Calculated properties

formula & space group & functional & result \\
\hline
L12 CdPt$_3$ & - & r2SCAN & unscreened plasma energy of free electrons 6.39 eV; lowest plasmon 23.15 eV; plasmonic quality −ε1/ε2 at 633 nm 0.53; sunlight absorbed by an opaque piece 29 %; daylight through a 10 nm film 22 %; mean interband ε2 from 800 to 2500 nm 40 \\
BiLa$_2$As & P4/mmm, #123 & MACE-MPA-0 (machine-learned potential) & bulk modulus 52 GPa \\